Computed values

Q: What does SOGGA11 give for Cu4As [I4/m, no. 87] (under uniaxial strain of -2.4% in the [110] direction)?
A: The DOS within ~0.2 eV of EF is 0.325 states/eV per atom, the ΔE vs. the undeformed cell is 2.139 meV/atom and the longitudinal stress in uniaxial tension (+) or compression (−) is -1.752 GPa.

Task: estimate the r2SCAN+rVV10 result for BaSnS3 [C2/c, no. 15].
Answer: theoretical Eg^dir (with SOC) 1.52 eV

Q: What does BEEF-vdW give for a (100) slab of RhPd4Ni4 (~8 Å thick, indexed on the ordered crystal's axes) (remark: doubtful: the average over energy may be far from the value at the Fermi level itself, and can even change the other way)?
A: The DOS within ~0.2 eV of EF is 1.249 states/eV per atom.

Task: estimate the r2SCAN+rVV10 shifted to the HSE06 gap result for AlP3N3HBr4Cl6 [P-1, no. 2].
Answer: direct absorption edge (α = 1 μm⁻¹) 4.66 eV, theoretical absorption onset relative to the band gap 0.02 eV, direct absorption edge (α = 10 μm⁻¹) 6.59 eV, direct contribution to the absorption coefficient at 589 nm 0.00 per μm and limiting efficiency of a 0.5-micrometre-thick solar cell based on the direct absorption spectrum 0.0 %

Q: What does DFT (PBEsol) give for double perovskite Ba2CdWO6 [Fm-3m, no. 225] (at 6 gigapascals)?
A: The minimum optical phonon frequency ω_min at the Γ point (imaginary modes negative) is -118.4 cm-1, the ⟨ε∞⟩ is 4.871, the n∞ (orientational average) is 2.207 and the signed birefringence (nε − nω) is 0.000.

Task: estimate the r2SCAN+U result for Pb2Mn2CrO9 [P-1].
Answer: ΔE_hull 0.0 meV/atom, ρ 6.51 g/cm3 and energy of formation including the spin-orbit interaction -1.682 eV per atom

Q: What does HSEsol give for a (110) film of CuAl5 (about 9 Å thick ({111} on the underlying cubic axes), with Ga for the outermost Al)?
A: The electron work function is 4.10 eV.

Task: estimate the r2SCAN+rVV10 result for W(110)/Mo2N(001).
Answer: ideal work of separation 4.53 J/m², metal–substrate work of adhesion Wa (not exceeding 2σ_metal) 4.53 J/m², equilibrium contact angle 80.9 ° and interfacial separation 2.19 Å

Task: estimate the r2SCAN meta-GGA result for BaRhIn5 [P4/mmm, no. 123].
Answer: elastic modulus c11 105 GPa, elastic modulus c12 31.1 GPa, elastic modulus c13 30.6 GPa, elastic modulus c33 92.0 GPa, elastic modulus c44 32.8 GPa and elastic modulus c66 34.5 GPa

Task: estimate the PET-OMat-S (machine-learned potential) result for RuCoNiAl3 [P3m1].
Answer: minimum optical phonon frequency ω_min at the Γ point (imaginary modes negative) 188.9 cm-1

Task: estimate the r2SCAN meta-GGA result for Bi2CmO4At [P4/mmm, no. 123].
Answer: conduction-band effective mass parallel to the ab plane 0.14 m_e and electron mass parallel to the c-axis 0.54 m_e

Q: What does r2SCAN meta-GGA give for Cu3ZrO4 [P21/c]?
A: The E_f is -1.71 eV per atom.

Task: estimate the r2SCAN and HSE06 result for ZnMnCr4S8 [F-43m, no. 216].
Answer: elastic modulus c11 132 GPa, elastic modulus c12 70.1 GPa and elastic modulus c44 50.7 GPa

Task: estimate the r2SCAN+rVV10 with HSE06 band edges result for selenium on the zinc site in ordered Mg0.8Zn0.2Se [R3m, no. 160].
Answer: (+1/+2) thermodynamic transition level above the valence band edge 0.31 eV, (+1/+2) thermodynamic transition level below the conduction band edge 2.74 eV, (0/+1) thermodynamic transition level above the valence band edge 0.84 eV, (0/+1) thermodynamic transition level below the conduction band edge 2.21 eV, (-1/0) thermodynamic transition level above the valence band edge 2.12 eV and (-1/0) thermodynamic transition level below the conduction band edge 0.93 eV

Q: What does r2SCAN+rVV10 with HSE06 band edges give for Bi vacancy in BiInSe3 [R3m] (in the growth that favours it most)?
A: The formation energy in the +1 charge state with the Fermi level at the valence band maximum is 0.75 eV, the formation energy in the 0 charge state with the Fermi level at the valence band maximum is 1.70 eV, the formation energy in the -1 charge state with the Fermi level at the valence band maximum is 2.01 eV and the formation energy in the -3 charge state with the Fermi level at the valence band maximum is 2.35 eV.

Task: estimate the r2SCAN meta-GGA result for La3Au2In4 [C2/m].
Answer: CIELAB lightness 79, CIELAB a* 0.00, b* 3 and metric chroma C*ab 3

Q: What does r2SCAN meta-GGA give for Sc4SiTe3 [P2/c]?
A: The atomic volume is 24.4 Å³/atom.

Q: What does DFT (PBEsol) give for ordered Mg0.5Zn0.5S0.25Se0.75 [R3m, no. 160] (in the Cd2Zn2SSe3 lattice)?
A: The theoretical lowest direct band-gap energy E_dir is 1.415 eV.

Task: estimate the r2SCAN+rVV10 result for SbP5 [Cm].
Answer: B/G 1.40, P-wave velocity VP 3.75 km/s, vt 2.27 km/s, Debye velocity 2.51 km/s, Debye temperature (ΘD) 261 K and minimum lattice thermal conductivity 0.57 W m⁻¹ K⁻¹

Q: What does r2SCAN meta-GGA give for the Sr3Al2P4 (101) surface [C2/c, no. 15]?
A: The surface ionisation energy is 3.87 eV.

Task: estimate the r2SCAN meta-GGA result for In2GeS [I-42d, no. 122].
Answer: phononic thermal conductivity κph parallel to the crystallographic a axis at 300 K from the BTE at the r2SCAN level 8.14 W m⁻¹ K⁻¹, lattice contribution to the thermal conductivity along b at 300 K (Boltzmann transport, r2SCAN meta-GGA) 8.14 W m⁻¹ K⁻¹, c-axis lattice thermal conductivity at 300 K from the Boltzmann transport equation with r2SCAN 7.80 W m⁻¹ K⁻¹, r2SCAN BTE mean free path Λ50 at 50% thermal conductivity accumulation at 300 K 117.3 nm, lattice contribution to the thermal conductivity at 300 K (directional average, single isotope per element, r2SCAN + BTE) 8.13 W m⁻¹ K⁻¹ and relative weight of four-phonon processes in the scattering of heat-conducting phonons at 300 K (r2SCAN Boltzmann transport) 19.9 %

Task: estimate the r2SCAN meta-GGA result for Cs(NH3)NH2 [Pnma, no. 62].
Answer: mean Cs on-site force constant 33 N/m, mean N on-site force constant 595 N/m and mean H on-site force constant 247 N/m

Task: estimate the HSE06 fit to orders result for Sr3Fe2O5Br2 [I4/mmm, no. 139] (transition: Néel).
Answer: mean-field Néel temperature T_N from HSE06 energy mapping 1000 K, θCW (HSE06, fit to magnetic configurations) -1133 K, magnon bandwidth W from a fit to HSE06 energies of magnetic configurations 102 meV and spin-wave speed c from a spin model fitted to HSE06 energies of magnetic orderings 34.8 km/s

Task: estimate the r2SCAN meta-GGA result for YRhSn [Pnma].
Answer: distance between the nearest rhodium and tin atoms 2.68 Å and distance between the nearest yttrium and rhodium atoms 2.88 Å